First-principles data

an optimally tuned hybrid (PBE-based) predicts that Cd$_3$Hf$_2$O$_7$ [No. 36] has a tuned share of exact exchange at short range of 23.7 % and a spread of the Wannier function that it's tuned on of 1.67 Å². r²SCAN gives Ca2Rh4ZnSn3 [P-4m2] an energy of formation of -0.63 eV per atom. r²SCAN gives Zn$_6$Ga$_8$Sn [No. 148] a states at Fermi level with spin-orbit coupling of 0.30 per eV per atom. r²SCAN gives Cu$_3$TaTeSe$_2$S [No. 8] (T/K = 600) a frequency below which heat is carried (50%) of 32 cm-1 and a frequency below which heat is carried (90%) of 60 cm-1.